Computed values

GGA-PBE gives AlIn3N2P2 (space group #46) a unit cell volume of 622.2 Å³, a number of formula units Z of 4 and a volume per atom of 19.45 Å³.
DFT-LDA gives TiFe2Al (space group P4/mmm) a unit cell volume (Z = 1) of 46.21 Å³.
PET-OMAD-S+D3(BJ) (machine-learned potential) gives AuCuGa2Te4 (space group #121) a unit cell volume of 436.8 Å³, a number of formula units Z of 2 and a volume per atom of 27.30 Å³.
MACE-MPA-0 (machine-learned potential) gives AgAl (space group #123) a unit cell volume of 135.1 Å³ and a number of atoms in the cell of 8.
HSE06+D3 gives H2I3O9Rb (space group #1) a unit cell volume of 435.0 Å³, a number of atoms in the cell of 30 and a volume per atom of 14.50 Å³.
r²SCAN predicts that Cu2InY2 (space group #127) has a unit cell volume (10 atoms) of 211.0 Å³.
r2SCAN+rVV10 predicts that Ba2HgI2O2 (space group #12) has a unit cell volume (14 atoms) of 401.9 Å³ and a volume per atom of 28.71 Å³.
r2SCAN+rVV10 gives NO3Y4 (space group #221) a unit cell volume (8 atoms) of 111.0 Å³ and a volume per atom of 13.88 Å³.
r2SCAN+rVV10 gives CsCl-type cesium iodide (space group #221) a unit cell volume (Z = 1) of 93.36 Å³.
r²SCAN predicts that AlMn5Ti4 (space group #83) has a unit cell volume of 145.3 Å³, a number of atoms in the cell of 10 and a volume per atom of 14.53 Å³.
r2SCAN+rVV10 predicts that AsHgNa3 (space group #11) has a unit cell volume of 262.6 Å³ and a number of formula units Z of 2.
r²SCAN predicts that HfSi4TaTi2 (space group #47) has a unit cell volume (8 atoms) of 124.1 Å³.